monoclinic C24H14O (P21) by r2SCAN+rVV10 -> number of electrons in occupied 2p states per C atom 2.8, centre of gravity of the occupied C 2p states with respect to the top of the valence band -5.07 eV, number of electrons in occupied 1s states per H atom 0.7, centre of gravity of the occupied H 1s states with respect to the top of the valence band -6.33 eV, number of electrons in occupied 2p states per O atom 4.6, centre of gravity of the occupied O 2p states with respect to the top of the valence band -5.76 eV
SrZnSn (P63/mmc) by DFT (r2SCAN) -> number of electrons in occupied 3d states per Zn atom 10, centre of gravity of the occupied Zn 3d states with respect to the Fermi energy -7.84 eV, number of electrons in occupied 5s states per Sn atom 1.7, centre of gravity of the occupied Sn 5s states with respect to the Fermi energy -7.66 eV, number of electrons in occupied 5p states per Sn atom 4.3, centre of gravity of the occupied Sn 5p states with respect to the Fermi energy -2.18 eV
monoclinic ScBi2Na3Se6 (C2/m) by r2SCAN+rVV10 -> number of electrons in occupied 6s states per Bi atom 2.0, centre of gravity of the occupied Bi 6s states with respect to the top of the valence band -10.03 eV, number of electrons in occupied 6p states per Bi atom 2.2, number of electrons in occupied 3d states per Sc atom 1.6, number of electrons in occupied 4p states per Se atom 4.9, centre of gravity of the occupied Se 4p states with respect to the top of the valence band -2.04 eV
monoclinic CsAsOF4 (P21/c) by DFT (r2SCAN) -> number of electrons in occupied 5p states per Cs atom 6.0, centre of gravity of the occupied Cs 5p states with respect to the top of the valence band -4.92 eV, number of electrons in occupied 4s states per As atom 0.6, centre of gravity of the occupied As 4s states with respect to the top of the valence band -9.45 eV, number of electrons in occupied 4p states per As atom 1.0, centre of gravity of the occupied As 4p states with respect to the top of the valence band -5.43 eV